First-principles data

r2SCAN+U gives Ra4AcMn3O12 (R-3m) a unit-cell volume (hexagonal axes, Z = 3) of 927.6 Å³.